PBEsol+D3(BJ) run on zinc carbodiimide (space group R-3m, no. 166) finished: unit cell volume (hexagonal axes, 12 atoms) = 123.7 Å³, volume per atom = 10.31 Å³
PW91 run on LaAgBiSb (space group P4/nmm, no. 129) finished: unit cell volume (8 atoms) = 223.4 Å³
r2SCAN+SOC run on ZrPdIn (space group P6_3/mmc, no. 194) finished: unit cell volume (6 atoms) = 113.8 Å³, volume per atom = 18.96 Å³
r2SCAN+rVV10 run on LaY3 (space group Pm-3m, no. 221) finished: unit cell volume = 135.4 Å³, number of formula units Z = 1
r²SCAN run on RbO (space group P-62m, no. 189) finished: unit cell volume (12 atoms) = 252.3 Å³
PET-OMat-S (machine-learned potential) run on CoSnO2 (space group P6_3/mmc, no. 194) finished: unit cell volume = 101.0 Å³, number of formula units Z = 2
PET-OMat-S (machine-learned potential) run on Ag2HgSiS4 (space group Pmn2_1, no. 31) finished: unit cell volume (Z = 2) = 367.8 Å³
MACE-MPA-0 (machine-learned potential) run on AlGa3As2Sb2 (space group C2, no. 5) finished: unit cell volume = 424.4 Å³, number of formula units Z = 2
PET-OMat-S (machine-learned potential) run on LaAg4Al2 (space group I4/mmm, no. 139) finished: unit cell volume = 275.4 Å³, number of atoms in the cell = 14, volume per atom = 19.67 Å³
r²SCAN run on LiTi2Pt3As3 (space group Cm, no. 8) finished: unit cell volume (Z = 4) = 631.4 Å³
r²SCAN run on Li2MgMn2O6 (space group C222_1, no. 20) finished: unit cell volume = 422.0 Å³, number of formula units Z = 4
MACE-MPA-0 (machine-learned potential) run on Zn4SnSiO8 (space group I-4, no. 82) finished: unit cell volume = 360.8 Å³, number of formula units Z = 2